{"compound": "AlB₂N₂P", "space_group": "I4̄m2, No. 119", "method": "HSE06@PBE", "calculated electronic band gap [eV]": 1.91}
{"compound": "iron(III) oxyfluoride (FeOF)", "space_group": "Pmn2₁, No. 31", "method": "r2SCAN+rVV10", "mass per unit volume [g/cc]": 4.66, "energy relative to competing phases [meV per atom]": -2, "cohesion energy [eV per atom]": 5.03, "measured": "FeOF (rutile, P42/mnm): density 4.58 g/cm³ (X-ray density, X-ray cell)"}
{"compound": "copper mercury aluminum bromide CuHgAlBr₆", "space_group": "C2, No. 5", "method": "r2SCAN+D4", "energy relative to competing phases [meV per atom]": 20}
{"compound": "magnesium niobium boride MgNb₂B₆", "space_group": "P6/mmm, No. 191", "method": "DFT (r2SCAN)", "shear modulus of elasticity [GPa]": 182.9, "Young's modulus E [GPa]": 432}